DFT results

As2 Ba1 Cd1 Sn1 (Cmc2$_{1}$, no. 36) / r²SCAN+rVV10 / volume of the conventional unit cell: 607.2 Å³ / number of formula units Z: 4 / volume per atom: 30.36 Å³
Pd2Cd5Au (Cmmm) / DFT (r2SCAN) / cell volume (16 atoms): 290.4 Å³ / volume per atom: 18.15 Å³
Zr2TaC2 (C2/c) / DFT (r2SCAN) / conventional cell volume (Z = 4): 295.6 Å³ / volume per atom: 14.78 Å³
Al1 O8 Rb1 Ti3 (Amm2, no. 38) / DFT (r2SCAN) / conventional cell volume (Z = 2): 364.5 Å³ / volume per atom: 14.02 Å³